[r2SCAN, quasi-harmonic to first order, at constant pressure, with the electrons' part, if any] V8O in #136: r2SCAN-calculated heat capacity Cp at 300 K = 202.5 J/(mol K)
[r2SCAN+rVV10, quasi-harmonic to first order, at constant pressure, with the electrons' part, if any] ZrOTe in #129: r2SCAN-calculated heat capacity Cp at 300 K = 65.4 J/(mol K)
[r2SCAN, quasi-harmonic to first order, at constant pressure, with the electrons' part, if any] Tm2Zr5Nb in #38: r2SCAN-calculated heat capacity Cp at 300 K = 200.0 J/(mol K)
[r2SCAN, quasi-harmonic to first order, at constant pressure, with the electrons' part, if any] Li4TiO4 in Cmcm: r2SCAN-calculated heat capacity Cp at 300 K = 163.8 J/(mol K)
[r2SCAN, quasi-harmonic to first order, at constant pressure, with the electrons' part, if any] Sc3Ni4Ge2Si2 in #71: r2SCAN-calculated heat capacity Cp at 300 K = 255 J/(mol K)
[r2SCAN+rVV10, quasi-harmonic to first order, at constant pressure, with the electrons' part, if any] Sc2GeN in #194: r2SCAN-calculated heat capacity Cp at 300 K = 86.4 J/(mol K)
[r2SCAN, quasi-harmonic to first order, at constant pressure, with the electrons' part, if any] WRe4Al4 in #139: r2SCAN-calculated heat capacity Cp at 300 K = 203.4 J/(mol K)
[r2SCAN, quasi-harmonic to first order, at constant pressure, with the electrons' part, if any] CuBe3AlO5 in R3m: r2SCAN-calculated heat capacity Cp at 300 K = 151 J/(mol K)
[r2SCAN, quasi-harmonic to first order, at constant pressure, with the electrons' part, if any] L12 MnNi3 in #221: r2SCAN-calculated heat capacity Cp at 300 K = 94.4 J/(mol K)
[r2SCAN, quasi-harmonic to first order, at constant pressure, with the electrons' part, if any] ordered Mg0.25Zn0.75Se in #215: r2SCAN-calculated heat capacity Cp at 300 K = 47.2 J/(mol K)
[r2SCAN, quasi-harmonic to first order, at constant pressure, with the electrons' part, if any] Na7Sr8Mg9 in P-3m1: r2SCAN-calculated heat capacity Cp at 300 K = 610 J/(mol K)
[r2SCAN, quasi-harmonic to first order, at constant pressure, with the electrons' part, if any] NdNbO4 in #15: r2SCAN-calculated heat capacity Cp at 300 K = 119.4 J/(mol K)
[r2SCAN+rVV10, quasi-harmonic to first order, at constant pressure, with the electrons' part, if any] Bi2In4S9 in #11: r2SCAN-calculated heat capacity Cp at 300 K = 348 J/(mol K)
[r2SCAN, quasi-harmonic to first order, at constant pressure, with the electrons' part, if any] rutile CrO2 in P42/mnm: r2SCAN-calculated heat capacity Cp at 300 K = 54.6 J/(mol K)
[r2SCAN, quasi-harmonic to first order, at constant pressure, with the electrons' part, if any] Be6SiO8 in #121: r2SCAN-calculated heat capacity Cp at 300 K = 198 J/(mol K)
[r2SCAN, quasi-harmonic to first order, at constant pressure, with the electrons' part, if any] ScIr(BO3)2 in #148: r2SCAN-calculated heat capacity Cp at 300 K = 153 J/(mol K)
[r2SCAN, quasi-harmonic to first order, at constant pressure, with the electrons' part, if any] InTaS2 in #187: r2SCAN-calculated heat capacity Cp at 300 K = 92.8 J/(mol K)
[r2SCAN, quasi-harmonic to first order, at constant pressure, with the electrons' part, if any] Co2FeSi in #225: r2SCAN-calculated heat capacity Cp at 300 K = 89.2 J/(mol K)
[r2SCAN, quasi-harmonic to first order, at constant pressure, with the electrons' part, if any] Ga2SiO5 in #58: r2SCAN-calculated heat capacity Cp at 300 K = 136.8 J/(mol K)
[r2SCAN, quasi-harmonic to first order, at constant pressure, with the electrons' part, if any] karrooite (MgTi2O5) in Cmcm: r2SCAN-calculated heat capacity Cp at 300 K = 148.8 J/(mol K); vs observed: heat capacity 146.86 J/(mol K) (298 K, low-temperature calorimetry)
[r2SCAN+rVV10, quasi-harmonic to first order, at constant pressure, with the electrons' part, if any] K2LiAlAs2 in #72: r2SCAN-calculated heat capacity Cp at 300 K = 141.6 J/(mol K)
[r2SCAN, quasi-harmonic to first order, at constant pressure, with the electrons' part, if any] ordered Rb1.5K0.5LiFeF6 in #160: r2SCAN-calculated heat capacity Cp at 300 K = 232 J/(mol K)
[r2SCAN, quasi-harmonic to first order, at constant pressure, with the electrons' part, if any] Mg4GeSi in R-3m: r2SCAN-calculated heat capacity Cp at 300 K = 139.2 J/(mol K)
[r2SCAN, quasi-harmonic to first order, at constant pressure, with the electrons' part, if any] K6Mg3As4S12 in #220: r2SCAN-calculated heat capacity Cp at 300 K = 575 J/(mol K)
[r2SCAN, quasi-harmonic to first order, at constant pressure, with the electrons' part, if any] Mg3BeSi2O8 in R3: r2SCAN-calculated heat capacity Cp at 300 K = 223 J/(mol K)
[r2SCAN, quasi-harmonic to first order, at constant pressure, with the electrons' part, if any] Zn3Ta2O8 in #15: r2SCAN-calculated heat capacity Cp at 300 K = 248 J/(mol K)
[r2SCAN, quasi-harmonic to first order, at constant pressure, with the electrons' part, if any] Y3Ni6Ge2 in #229: r2SCAN-calculated heat capacity Cp at 300 K = 271 J/(mol K)
[r2SCAN, quasi-harmonic to first order, at constant pressure, with the electrons' part, if any] MnNiAl2 in #123: r2SCAN-calculated heat capacity Cp at 300 K = 91.6 J/(mol K)
[r2SCAN, quasi-harmonic to first order, at constant pressure, with the electrons' part, if any] BaLaGa3O7 in #35: r2SCAN-calculated heat capacity Cp at 300 K = 238 J/(mol K)
[r2SCAN+rVV10, quasi-harmonic to first order, at constant pressure, with the electrons' part, if any] Bi2Sn4Se7 in #12: r2SCAN-calculated heat capacity Cp at 300 K = 329 J/(mol K)
[r2SCAN, quasi-harmonic to first order, at constant pressure, with the electrons' part, if any] C15 HoIr2: r2SCAN-calculated heat capacity Cp at 300 K = 75.3 J/(mol K)
[r2SCAN, quasi-harmonic to first order, at constant pressure, with the electrons' part, if any] ZrGeSi in #63: r2SCAN-calculated heat capacity Cp at 300 K = 69.3 J/(mol K)